Within DFT-r2SCAN, cubic KSrYWO<sub>6</sub> [F-43m] is found to have a cell volume V (Z = 4) of 566.4 Å³ and a volume per atom of 14.16 Å³.
cubic spinel CdCr<sub>2</sub>O<sub>4</sub> was studied in BEEF-vdW, where its cell volume V (56 atoms) equals 664.7 Å³.
trigonal InGaAsSb [P3m1] was studied in DFT-PBE, where its cell volume V equals 119.3 Å³ and its number of formula units Z equals 1.
orthorhombic titanium nickel germanide TiNiGe [Pnma] was studied in DFT-r2SCAN, where its cell volume V equals 164.8 Å³ and its number of formula units Z equals 4.
trigonal MgGeN<sub>2</sub> [P3m1] was studied in PET-OMat-S (machine-learned potential), where its cell volume V equals 49.33 Å³ and its number of formula units Z equals 1.
Within DFT-PBEsol, tetragonal intermetallic Al<sub>2</sub>Ir [P4/mmm] is found to have a cell volume V of 50.61 Å³, a number of formula units Z of 1 and a volume per atom of 16.87 Å³.
rhombohedral copper indium tin antimonide Cu<sub>4</sub>In<sub>3</sub>Sn<sub>3</sub>Sb<sub>2</sub> [R3m] was studied in DFT-r2SCAN, where its cell volume V (hexagonal axes, Z = 3) equals 789.5 Å³.
Within DFT-r2SCAN, tetragonal barium vanadium selenide BaVSe<sub>4</sub> [P4/nbm] is found to have a cell volume V (Z = 2) of 397.1 Å³.